Computed values

formula, symmetry, method, result
La2CoPt3As4, P-4m2, DFT (r2SCAN), energy above hull 95 meV/atom; cohesive energy 5.08 eV/atom; states at Fermi level 0.21 per eV per atom; unenhanced Sommerfeld coefficient 4.9 mJ/(mol K²); density 10.5 g/cm³; formation energy with spin-orbit coupling -0.952 eV/atom
tetragonal Rh₃PdZn₄, P4/mmm, DFT (r2SCAN), energy above hull 1 meV/atom; cohesive energy 3.79 eV/atom; states at Fermi level 0.37 per eV per atom; unenhanced Sommerfeld coefficient 6.96 mJ/(mol K²); density 10.45 g/cm³
tetragonal Zr₅Fe₂Bi, I4/mcm, DFT (r2SCAN), energy above hull 115 meV/atom; cohesive energy 5.14 eV/atom; states at Fermi level 0.77 per eV per atom; unenhanced Sommerfeld coefficient 14.40 mJ/(mol K²); density 7.74 g/cm³; formation energy with spin-orbit coupling -0.118 eV/atom
tetragonal ScPd₆In, P4/mmm, DFT (r2SCAN), energy above hull 7 meV/atom; cohesive energy 4.56 eV/atom; states at Fermi level 0.68 per eV per atom; unenhanced Sommerfeld coefficient 12.88 mJ/(mol K²); density 10.46 g/cm³
monoclinic Ni₃Pt₂, P2₁/m, DFT (r2SCAN), energy above hull 94 meV/atom; cohesive energy 5.08 eV/atom; states at Fermi level 0.76 per eV per atom; unenhanced Sommerfeld coefficient 9.00 mJ/(mol K²); density 14.61 g/cm³; formation energy with spin-orbit coupling -0.015 eV/atom
monoclinic InNb₃Te₃, P2₁/m, r²SCAN+rVV10, energy above hull 65 meV/atom; cohesive energy 4.75 eV/atom; states at Fermi level 0.39 per eV per atom; unenhanced Sommerfeld coefficient 6.44 mJ/(mol K²); density 7.33 g/cm³; formation energy with spin-orbit coupling -0.389 eV/atom
monoclinic Au₄ZnIn, P2₁/m, DFT (r2SCAN), energy above hull 51 meV/atom; cohesive energy 3.07 eV/atom; states at Fermi level 0.32 per eV per atom; unenhanced Sommerfeld coefficient 4.56 mJ/(mol K²); density 14.91 g/cm³; formation energy with spin-orbit coupling -0.142 eV/atom
tetragonal CoIr₂, I4/mmm, DFT (r2SCAN), energy above hull 49 meV/atom; cohesive energy 6.28 eV/atom; states at Fermi level 0.98 per eV per atom; unenhanced Sommerfeld coefficient 6.93 mJ/(mol K²); density 18.59 g/cm³; formation energy with spin-orbit coupling 0.040 eV/atom
BaRh4Sb12, Im-3, r²SCAN+rVV10, energy above hull 12 meV/atom; cohesive energy 4.01 eV/atom; states at Fermi level 0.46 per eV per atom; unenhanced Sommerfeld coefficient 18.5 mJ/(mol K²); density 8.10 g/cm³; formation energy with spin-orbit coupling -0.531 eV/atom
monoclinic Sc₄SiPTe₂, P2/m, DFT (r2SCAN), energy above hull 31 meV/atom; cohesive energy 4.92 eV/atom; states at Fermi level 0.33 per eV per atom; unenhanced Sommerfeld coefficient 6.24 mJ/(mol K²); density 4.56 g/cm³; formation energy with spin-orbit coupling -1.331 eV/atom
orthorhombic CaMg₅Au₂, Immm, DFT (r2SCAN), energy above hull 36 meV/atom; cohesive energy 2.63 eV/atom; states at Fermi level 0.43 per eV per atom; unenhanced Sommerfeld coefficient 8.16 mJ/(mol K²); density 5.09 g/cm³; formation energy with spin-orbit coupling -0.458 eV/atom
monoclinic Sc₃Zn₄Ga₂, C2/m, DFT (r2SCAN), energy above hull 20 meV/atom; cohesive energy 3.15 eV/atom; states at Fermi level 0.46 per eV per atom; unenhanced Sommerfeld coefficient 9.81 mJ/(mol K²); density 5.75 g/cm³
tetragonal MnPd₃Al₂, P4/mmm, DFT (r2SCAN), energy above hull 18 meV/atom; cohesive energy 4.57 eV/atom; states at Fermi level 0.34 per eV per atom; unenhanced Sommerfeld coefficient 4.80 mJ/(mol K²); density 8.18 g/cm³
orthorhombic V₁₂ZnSn₃, Pmmm, DFT (r2SCAN), energy above hull 21 meV/atom; cohesive energy 4.31 eV/atom; states at Fermi level 0.54 per eV per atom; unenhanced Sommerfeld coefficient 20.5 mJ/(mol K²); density 6.96 g/cm³; formation energy with spin-orbit coupling -0.101 eV/atom
monoclinic AgPuO₄, C2/m, r²SCAN+U, energy above hull 138 meV/atom; states at Fermi level 0.16 per eV per atom; unenhanced Sommerfeld coefficient 2.22 mJ/(mol K²); density 8.25 g/cm³; states at Fermi level with spin-orbit coupling 0.19 per eV per atom
orthorhombic HfMnSi₂, Pbam, DFT (r2SCAN), energy above hull 0.0 meV/atom; cohesive energy 5.35 eV/atom; states at Fermi level 0.23 per eV per atom; unenhanced Sommerfeld coefficient 2.20 mJ/(mol K²); density 8.37 g/cm³; formation energy with spin-orbit coupling -0.615 eV/atom
orthorhombic LaSnSb₃, Pbcm, r²SCAN+rVV10, energy above hull 101 meV/atom; cohesive energy 3.75 eV/atom; states at Fermi level 0.38 per eV per atom; unenhanced Sommerfeld coefficient 4.50 mJ/(mol K²); density 7.05 g/cm³; formation energy with spin-orbit coupling -0.532 eV/atom
BaEu2PtO5, P-4b2, DFT (r2SCAN), energy above hull 0.0 meV/atom; cohesive energy 5.50 eV/atom; states at Fermi level 0.55 per eV per atom; unenhanced Sommerfeld coefficient 11.79 mJ/(mol K²); density 8.98 g/cm³; formation energy with spin-orbit coupling -2.595 eV/atom
orthorhombic YNiB₄, Pbam, DFT (r2SCAN), energy above hull 63 meV/atom; cohesive energy 6.16 eV/atom; states at Fermi level 0.29 per eV per atom; unenhanced Sommerfeld coefficient 4.02 mJ/(mol K²); density 5.50 g/cm³
orthorhombic MnPd₂Au₃, Fddd, DFT (r2SCAN), energy above hull 48 meV/atom; cohesive energy 3.86 eV/atom; states at Fermi level 0.32 per eV per atom; unenhanced Sommerfeld coefficient 4.50 mJ/(mol K²); density 14.62 g/cm³; formation energy with spin-orbit coupling -0.257 eV/atom
tetragonal Ni₅Ga₂Sn, I4/mmm, DFT (r2SCAN), energy above hull 65 meV/atom; cohesive energy 4.27 eV/atom; states at Fermi level 0.47 per eV per atom; unenhanced Sommerfeld coefficient 8.96 mJ/(mol K²); density 9.34 g/cm³; formation energy with spin-orbit coupling -0.243 eV/atom
tetragonal Ac₄SiS₃, I4/mmm, r²SCAN+rVV10, energy above hull 0.0 meV/atom; cohesive energy 5.66 eV/atom; states at Fermi level 0.37 per eV per atom; unenhanced Sommerfeld coefficient 6.88 mJ/(mol K²); density 7.21 g/cm³; formation energy with spin-orbit coupling -1.975 eV/atom
orthorhombic TaNb₁₂Ir₃, Pmmm, DFT (r2SCAN), energy above hull 6 meV/atom; cohesive energy 7.02 eV/atom; states at Fermi level 0.71 per eV per atom; unenhanced Sommerfeld coefficient 26.9 mJ/(mol K²); density 11.18 g/cm³; formation energy with spin-orbit coupling -0.375 eV/atom
cubic CaYNi₄, F4̄3m, DFT (r2SCAN), energy above hull 29 meV/atom; cohesive energy 4.38 eV/atom; states at Fermi level 0.96 per eV per atom; unenhanced Sommerfeld coefficient 13.56 mJ/(mol K²); density 6.71 g/cm³